Calculated properties

zirconium ruthenium gallium boride Zr₂Ru₅GaB₂ [P4/mbm]
functional: DFT (r2SCAN)
ρλ figure of merit along the worst transport axis: 22.7 ×10⁻¹⁶ Ω m²

Mg-Pd-Cu-Au compound MgPdCuAu [Pmmm]
functional: DFT (r2SCAN)
ρλ figure of merit along the worst transport axis: 22.0 ×10⁻¹⁶ Ω m²

Sc-Ni-Ir-Al compound Sc₂NiIrAl₄ [Amm2]
functional: DFT (r2SCAN)
ρλ figure of merit along the worst transport axis: 19.3 ×10⁻¹⁶ Ω m²

WCrMn₂Fe₂Al₂ [P4̄m2]
functional: DFT (r2SCAN)
ρλ figure of merit along the worst transport axis: 47.6 ×10⁻¹⁶ Ω m²

lanthanum zinc selenide La₆ZnSe₅ [C2/m]
functional: r2SCAN+rVV10
ρλ figure of merit along the worst transport axis: 32.3 ×10⁻¹⁶ Ω m²

W-Co compound WCo₇ [P6̄m2]
functional: DFT (r2SCAN)
ρλ figure of merit along the worst transport axis: 15.2 ×10⁻¹⁶ Ω m²
current spin polarisation P: 1 %

SmPd2Ge2 [I4/mmm]
functional: DFT (r2SCAN)
ρλ figure of merit along the worst transport axis: 15.1 ×10⁻¹⁶ Ω m²

SrCo₂AsN [Cmcm]
functional: DFT (r2SCAN)
ρλ figure of merit along the worst transport axis: 37.0 ×10⁻¹⁶ Ω m²